Calculated properties

When Cs$_3$Mn$_3$V$_4$O$_{16}$ [P$\bar{1}$, #2] is calculated with r²SCAN+U (remark: the magnetic order is undecided), the magnetization M is 0.5 μB/atom.

We ran DFT (r2SCAN) on RaS2 [C2/c] (+0.8% biaxial strain in the (001) plane) (remark: without LO-TO splitting) and found that its highest-frequency Γ mode without LO–TO splitting is 473 1/cm.

When C$_{12}$H$_{12}$Br$_{12}$ [P$\bar{1}$, #2] is calculated with DFT (LDA), the theoretical E$_{gap}$ is 2.9 eV.

When Rb3U3TiS8 [R-3m] is calculated with r²SCAN+rVV10, the magnetic polarization J is 0.25 T and the spin polarization of the density of states at the Fermi level is 100 %.

When BaCa2NP [P4/mmm] (at 1.5 GPa) is calculated with DFT (LDA), the theoretical E$_{gap}$ is 0.0 eV.

When an IrO$_2$(100) [P4$_2$/mnm]/ZnF$_2$(100) [P4$_2$/mnm] junction, fit 4 is calculated with r²SCAN+rVV10 (remark: this method failed a lab check: work of separation), the ideal work of separation is 2.76 J m⁻².

When KNa$_2$IrBr$_6$ [R3, #146] is calculated with r²SCAN+rVV10, the electron effective mass is 5.40 m_0.

We ran hybrid DFT (HSE06) on Al on Ga's site next to interstitial O in beta-Ga2O3 [C2/m] (remark: the host may rearrange around Al_Ga–O_i(+2)) and found that its spin magnetic moment in the +2 charge state is 2 Bohr magnetons.